Zr4CN3 (Pm-3m)
functional: GGA-PBEsol
volume of the unit cell: 96.16 Å³
number of formula units Z: 1

GeFBr (C2/m)
functional: rev-vdW-DF2
volume of the unit cell (Z = 4): 285.5 Å³

SrAu2F12 (P-4m2)
functional: r²SCAN+D3(BJ)
volume of the unit cell (15 atoms): 241.5 Å³
volume per atom: 16.10 Å³

YTiPd6 (Pmm2)
functional: HSE12s
volume of the unit cell: 128.5 Å³
number of atoms in the cell: 8
volume per atom: 16.06 Å³

Ba2NdIrO6 (Fm-3m)
functional: r²SCAN
volume of the unit cell (Z = 4): 618.4 Å³

TaRh2 (Pnma)
functional: r²SCAN
volume of the unit cell (Z = 4): 181.3 Å³

La3CSn (Pm-3m)
functional: PET-MAD-S 1.6 (machine-learned potential)
volume of the unit cell (5 atoms): 138.7 Å³

α-Ni2P2O7 (P21/c)
functional: r²SCAN+U
volume of the unit cell: 473.4 Å³
number of atoms in the cell: 44

CaAl2As2O7 (R32)
functional: r²SCAN
volume of the unit cell (hexagonal axes, Z = 3): 519.8 Å³
volume per atom: 14.44 Å³

SrZnO2 (Cmcm)
functional: rigid-ion Morse (force field)
volume of the unit cell: 223.2 Å³
number of formula units Z: 4

Ca2CrP3 (P-1)
functional: GGA-PBEsol
volume of the unit cell (Z = 2): 229.9 Å³
volume per atom: 19.16 Å³

TiNbVN3 (C2/c)
functional: GGA-PBE
volume of the unit cell: 234.7 Å³
number of formula units Z: 4

Sb2S (P-3m1)
functional: r²SCAN+D4
volume of the unit cell: 248.9 Å³
number of atoms in the cell: 9

MgAlB6 (Cmce)
functional: r²SCAN
volume of the unit cell: 620.2 Å³
number of formula units Z: 8
volume per atom: 9.690 Å³

C14H16Ag2N6O8 (P-1)
functional: rVV10
volume of the unit cell: 458.4 Å³
number of atoms in the cell: 46

hexagonal close-packed Ti
functional: MEAM (force field)
volume of the unit cell (2 atoms): 34.70 Å³
volume per atom: 17.35 Å³

FeNiAl2 (Fm-3m)
functional: r²SCAN
volume of the unit cell (Z = 4): 189.4 Å³
volume per atom: 11.84 Å³

Zr3TaO (Pm-3m)
functional: r²SCAN
volume of the unit cell: 89.95 Å³
number of formula units Z: 1

In5AlN6 (R3)
functional: GGA-PBEsol
volume of the unit cell (hexagonal axes, 36 atoms): 522.4 Å³

Y2AuSe (Cmcm)
functional: r²SCAN
volume of the unit cell: 386.6 Å³
number of atoms in the cell: 16

WMoS3Se (P3m1)
functional: PBE+D3(BJ)
volume of the unit cell: 107.4 Å³
number of formula units Z: 1

AuBe55 (P-6)
functional: r²SCAN
volume of the unit cell (56 atoms): 456.4 Å³
volume per atom: 8.150 Å³

NbCoCu4 (F-43m)
functional: r²SCAN
volume of the unit cell: 294.3 Å³
number of atoms in the cell: 24
volume per atom: 12.26 Å³

Ba2SrTcO6 (P21/c)
functional: r²SCAN
volume of the unit cell: 312.2 Å³
number of formula units Z: 2